At the DFT (r2SCAN) level, BaZn6Ga12 (R-3m) shows a resistivity–mean free path product along the worst axis of 16.1 ×10⁻¹⁶ Ω m². According to DFT (r2SCAN), MgNZr3 (Cmcm, No. 63) has a resistivity–mean free path product along the worst axis of 47.4 ×10⁻¹⁶ Ω m².